First-principles data

compound  symmetry  theory  result
RbLiN2H4  Pnma  r²SCAN+rVV10  me* (DOS) 0.48 mₑ; electron effective density of states (Nc) at 300 K 8.4e+18 per cm³; energy separation to the next conduction band 0.92 eV; effective mass (holes) 3.2 mₑ; hole density-of-states effective mass 4.7 mₑ; effective DOS Nv (T = 300 K) 2.5e+20 per cm³
MoCa2BaN4  Pmn21  DFT-r2SCAN  me* (DOS) 2.3 mₑ; electron effective density of states (Nc) at 300 K 8.8e+19 per cm³; energy separation to the next conduction band 0.05 eV; effective mass (holes) 2.2 mₑ; hole density-of-states effective mass 4.0 mₑ; effective DOS Nv (T = 300 K) 2e+20 per cm³
YBiMg2O6  R3  DFT-r2SCAN  me* (DOS) 0.57 mₑ; electron effective density of states (Nc) at 300 K 1.1e+19 per cm³; energy separation to the next conduction band 4.35 eV; effective mass (holes) 6.8 mₑ; hole density-of-states effective mass 20 mₑ; effective DOS Nv (T = 300 K) 2.3e+21 per cm³
WRbCsF6  P-31c  r²SCAN+U  me* (DOS) 9.6 mₑ; electron effective density of states (Nc) at 300 K 7.4e+20 per cm³; energy offset of the next same-spin conduction band 0.00 eV; energy offset to the CBM of the other spin channel 0.93 eV; hole density-of-states effective mass 20 mₑ; effective DOS Nv (T = 300 K) 2.3e+21 per cm³
C26H28CoF2N4O10  P-1  r²SCAN+rVV10  me* (DOS) 12 mₑ; electron effective density of states (Nc) at 300 K 1e+21 per cm³; energy offset of the next same-spin conduction band 0.47 eV; energy offset to the CBM of the other spin channel 0.49 eV; hole density-of-states effective mass 15 mₑ; effective DOS Nv (T = 300 K) 1.4e+21 per cm³
NiFrBr3  P63/mmc  r²SCAN+U+rVV10  me* (DOS) 8.4 mₑ; electron effective density of states (Nc) at 300 K 6.1e+20 per cm³; energy offset of the next same-spin conduction band 0.00 eV; effective mass (holes) 2.8 mₑ; hole density-of-states effective mass 7.4 mₑ; effective DOS Nv (T = 300 K) 5.1e+20 per cm³
Ce2CaRb2S6  C2/m  r²SCAN+rVV10  me* (DOS) 27 mₑ; electron effective density of states (Nc) at 300 K 3.5e+21 per cm³; energy separation to the next conduction band 0.00 eV; effective mass (holes) 2.4 mₑ; hole density-of-states effective mass 4.1 mₑ; effective DOS Nv (T = 300 K) 2.1e+20 per cm³
AgInSe2O8  R-3  DFT-r2SCAN  me* (DOS) 0.38 mₑ; electron effective density of states (Nc) at 300 K 5.9e+18 per cm³; energy separation to the next conduction band 2.35 eV; effective mass (holes) 4.4 mₑ; hole density-of-states effective mass 14 mₑ; effective DOS Nv (T = 300 K) 1.3e+21 per cm³
InZn2AsO6  C2/c  DFT-r2SCAN  me* (DOS) 0.24 mₑ; electron effective density of states (Nc) at 300 K 2.9e+18 per cm³; energy separation to the next conduction band 2.92 eV; effective mass (holes) 3.6 mₑ; hole density-of-states effective mass 4.1 mₑ; effective DOS Nv (T = 300 K) 2.1e+20 per cm³
AlGaCaS4  Cmcm  DFT-r2SCAN  me* (DOS) 0.50 mₑ; electron effective density of states (Nc) at 300 K 9e+18 per cm³; energy separation to the next conduction band 0.86 eV; effective mass (holes) 1.4 mₑ; hole density-of-states effective mass 2.8 mₑ; effective DOS Nv (T = 300 K) 1.2e+20 per cm³
Tl2GeSe3  P-1  r²SCAN+rVV10  me* (DOS) 1.2 mₑ; electron effective density of states (Nc) at 300 K 3.3e+19 per cm³; energy separation to the next conduction band 0.49 eV; effective mass (holes) 0.81 mₑ; hole density-of-states effective mass 1.7 mₑ; effective DOS Nv (T = 300 K) 5.6e+19 per cm³
AuCsC2  P4/mmm  DFT-r2SCAN  me* (DOS) 0.85 mₑ; electron effective density of states (Nc) at 300 K 2e+19 per cm³; energy separation to the next conduction band 0.00 eV; effective mass (holes) 0.69 mₑ; hole density-of-states effective mass 4.9 mₑ; effective DOS Nv (T = 300 K) 2.7e+20 per cm³
Cd3Rb4F10  I4/mmm  DFT-r2SCAN  me* (DOS) 0.51 mₑ; electron effective density of states (Nc) at 300 K 9.2e+18 per cm³; energy separation to the next conduction band 0.57 eV; effective mass (holes) 1.9 mₑ; hole density-of-states effective mass 3.7 mₑ; effective DOS Nv (T = 300 K) 1.8e+20 per cm³
KCaCdBr5  C2/c  r²SCAN+rVV10  me* (DOS) 0.42 mₑ; electron effective density of states (Nc) at 300 K 6.9e+18 per cm³; energy separation to the next conduction band 0.72 eV; effective mass (holes) 2.5 mₑ; hole density-of-states effective mass 2.8 mₑ; effective DOS Nv (T = 300 K) 1.2e+20 per cm³
C16H14N2O5  P-1  r²SCAN+rVV10  me* (DOS) 6.0 mₑ; electron effective density of states (Nc) at 300 K 3.7e+20 per cm³; energy separation to the next conduction band 0.10 eV; effective mass (holes) 2.0 mₑ; hole density-of-states effective mass 4.3 mₑ; effective DOS Nv (T = 300 K) 2.3e+20 per cm³
BaSiN2  Cmce  DFT-r2SCAN  me* (DOS) 2.5 mₑ; electron effective density of states (Nc) at 300 K 9.8e+19 per cm³; energy separation to the next conduction band 0.00 eV; effective mass (holes) 0.98 mₑ; hole density-of-states effective mass 1.3 mₑ; effective DOS Nv (T = 300 K) 3.6e+19 per cm³
PdCo2Cs2Se4  Fmmm  r²SCAN+rVV10  me* (DOS) 2.5 mₑ; electron effective density of states (Nc) at 300 K 9.8e+19 per cm³; energy offset of the next same-spin conduction band 0.41 eV; effective mass (holes) 5.0 mₑ; hole density-of-states effective mass 11 mₑ; effective DOS Nv (T = 300 K) 8.8e+20 per cm³
YbCsCl3  Pm-3m  r²SCAN+rVV10  me* (DOS) 0.38 mₑ; electron effective density of states (Nc) at 300 K 5.8e+18 per cm³; energy separation to the next conduction band 0.14 eV; effective mass (holes) 24 mₑ; hole density-of-states effective mass 33 mₑ; effective DOS Nv (T = 300 K) 4.7e+21 per cm³
BiAg2LaS4  P2/m  DFT-r2SCAN  me* (DOS) 0.43 mₑ; electron effective density of states (Nc) at 300 K 7e+18 per cm³; energy separation to the next conduction band 1.38 eV; effective mass (holes) 0.35 mₑ; hole density-of-states effective mass 0.72 mₑ; effective DOS Nv (T = 300 K) 1.5e+19 per cm³
Ba6AsN2Br3  C2/m  r²SCAN+rVV10  me* (DOS) 1.6 mₑ; electron effective density of states (Nc) at 300 K 5e+19 per cm³; energy separation to the next conduction band 0.19 eV; effective mass (holes) 4.2 mₑ; hole density-of-states effective mass 7.5 mₑ; effective DOS Nv (T = 300 K) 5.1e+20 per cm³